Computed values

According to r²SCAN+U, quadruple perovskite Mn4Cu3HoO12 has a d<sub>NN</sub>(Mn–O) of 1.92 angstrom, a d<sub>NN</sub>(Cu–O) of 1.96 angstrom and a d<sub>NN</sub>(Ho–O) of 2.51 angstrom.
According to DFT-r2SCAN, Rb<sub>3</sub>AgSi<sub>4</sub> (space group Pmmn) has a shortest Si–Si distance of 2.39 angstrom, a d<sub>NN</sub>(Ag–Si) of 2.57 angstrom and a d<sub>NN</sub>(Rb–Ag) of 3.42 angstrom.
According to DFT-r2SCAN, Ba<sub>2</sub>AgGa<sub>2</sub> (space group C2/m) has a shortest Ga–Ga distance of 2.44 angstrom, a d<sub>NN</sub>(Ag–Ga) of 2.79 angstrom and a d<sub>NN</sub>(Ba–Ga) of 3.33 angstrom.
At the DFT-r2SCAN level, NbNi3Pt4 (space group I4/mmm) shows a d<sub>NN</sub>(Ni–Pt) of 2.62 angstrom and a d<sub>NN</sub>(Nb–Pt) of 2.70 angstrom.
According to DFT-r2SCAN, Na<sub>2</sub>Mn<sub>2</sub>VSe<sub>4</sub> (space group C2/m) has a d<sub>NN</sub>(Mn–Se) of 2.40 angstrom, a d<sub>NN</sub>(V–Se) of 2.69 angstrom and a d<sub>NN</sub>(Na–Se) of 2.99 angstrom.
According to DFT-r2SCAN, double perovskite Ba<sub>2</sub>LuRuO<sub>6</sub> has a d<sub>NN</sub>(Ru–O) of 1.96 angstrom, a d<sub>NN</sub>(Lu–O) of 2.18 angstrom and a d<sub>NN</sub>(Ba–O) of 2.93 angstrom.
At the DFT-r2SCAN level, Ca2Ir3O8 (space group C2/m) shows a d<sub>NN</sub>(Ir–O) of 1.97 angstrom and a d<sub>NN</sub>(Ca–O) of 2.32 angstrom.
According to r²SCAN+U, Mg<sub>6</sub>FeVO<sub>8</sub> (space group Cmmm) has a d<sub>NN</sub>(Fe–O) of 2.12 angstrom, a d<sub>NN</sub>(Mg–O) of 2.12 angstrom and a d<sub>NN</sub>(V–O) of 2.12 angstrom.